We ran r2SCAN meta-GGA on Sn4Au4Hf3 in Cm, monoclinic and found that its cell volume V (Z = 2) is 526.9 Å³ and its volume per atom is 23.95 Å³. We ran DFT-LDA on wurtzite HgTe in P63mc, hexagonal and found that its cell volume V (4 atoms) is 134.5 Å³. When Bi2Pt2Pd in R-3m, rhombohedral is calculated with r2SCAN meta-GGA, the cell volume V (hexagonal axes, 15 atoms) is 320.6 Å³. We ran DFT-LDA on ZnSnS2 in Pm, monoclinic and found that its cell volume V (Z = 1) is 92.69 Å³. We ran GGA-PBEsol on Li3NbSe3Te in R3m and found that its cell volume V (hexagonal axes, 24 atoms) is 739.2 Å³. We ran r2SCAN meta-GGA on Cd2SrSb2 in P-3m1, trigonal and found that its cell volume V is 154.2 Å³ and its number of formula units Z is 1. When SnZnBeGeP4 in Aem2, orthorhombic is calculated with PET-MAD-S 1.6 (machine-learned potential), the cell volume V (Z = 4) is 642.6 Å³. When PX-phase TiPbO3 is calculated with GGA-PBE, the cell volume V is 611.5 Å³ and the number of atoms in the cell is 40. When Al4HfC4 in R3m, rhombohedral is calculated with r2SCAN meta-GGA, the cell volume V (hexagonal axes) is 315.4 Å³ and the number of atoms in the cell is 27. We ran r²SCAN+rVV10 on Cd3Mo(H2PO3)8·4H2O in P1, triclinic and found that its cell volume V (64 atoms) is 649.6 Å³. When cubic Na3PS4 is calculated with GGA-PBEsol, the cell volume V (16 atoms) is 331.0 Å³. We ran r2SCAN meta-GGA on GaZnPd2La in I-4m2, tetragonal and found that its cell volume V is 197.0 Å³ and its number of formula units Z is 2.